Q: What does WC give for tetragonal samarium hafnium silicide SmHfSi (I4/mmm)?
A: The net magnetic moment is 2.09 μB/atom.

Q: What does HSE03 give for cubic Mn-Co-In compound MnCo2In (Fm-3m)?
A: The net magnetic moment is 1.72 μB/atom.

Task: estimate the r2SCAN result for orthorhombic Fe3N3H2 (Cmcm).
Answer: net magnetic moment 0.00 μB/atom

Q: What does r2SCAN+U give for orthorhombic terbium rhodium oxide TbRhO3 (Pnma) (remark: 4f moments left out)?
A: The net magnetic moment is 0.00 μB/atom.

Q: What does PBEsol+SOC give for the (10-10) surface of UCuGa (P63/mmc) (15.8 Å film)?
A: The net magnetic moment is 0.70 μB/atom.

Task: estimate the r2SCAN result for Zr2SnSi3 (Cmcm).
Answer: net magnetic moment 0.00 μB/atom

Task: estimate the HSE06 result for trigonal magnesium molybdenum fluoride MgMoF6 (P-31c) (+1.6% biaxial strain in the (0001) plane, other dimensions held).
Answer: net magnetic moment 0.25 μB/atom

Q: What does r2SCAN+rVV10 give for cubic Nb-V compound Nb3V (Fm-3m)?
A: The net magnetic moment is 0.00 μB/atom.

Task: estimate the r2SCAN result for Nb2AlC MAX phase (P63/mmc).
Answer: net magnetic moment 0.00 μB/atom

Q: What does HSE06 give for tetragonal cesium cadmium indium silicide Cs4CdIn2Si20 (P42/mmc)?
A: The net magnetic moment is 0.00 μB/atom.

Q: What does r2SCAN give for rhombohedral iridium silicide Ir4Si3 (R-3m)?
A: The net magnetic moment is 0.00 μB/atom.

Q: What does r2SCAN give for tetragonal cesium iron ruthenium arsenide CsFeRuAs2 (I-4m2)?
A: The net magnetic moment is 0.00 μB/atom.